Calculated properties

When SnNi9Ti2 (P4/mmm) is calculated with r2SCAN, the states at Fermi level with spin-orbit coupling is 0.16 per eV per atom.

We ran r2SCAN on AlWB MAB phase and found that its states at Fermi level with spin-orbit coupling is 0.19 per eV per atom and its cohesive energy with spin-orbit coupling is 6.10 eV/atom.

We ran r2SCAN on FeSi-type GaPt and found that its states at Fermi level with spin-orbit coupling is 0.21 per eV per atom.

We ran r2SCAN on MoWC2 (Pmm2) and found that its states at Fermi level with spin-orbit coupling is 0.17 per eV per atom.

We ran r2SCAN on PtCoSi4 (R-3m) and found that its states at Fermi level with spin-orbit coupling is 0.17 per eV per atom and its cohesive energy with spin-orbit coupling is 5.16 eV/atom.

When PtTi6Te2 (P-62m) is calculated with r2SCAN, the states at Fermi level with spin-orbit coupling is 0.61 per eV per atom.

We ran r2SCAN on Nb2HfB4 (Immm) and found that its states at Fermi level with spin-orbit coupling is 0.13 per eV per atom and its cohesive energy with spin-orbit coupling is 7.15 eV/atom.

When Au2NiMgO6 (C2/c) is calculated with r²SCAN+U, the states at Fermi level with spin-orbit coupling is 0.34 per eV per atom.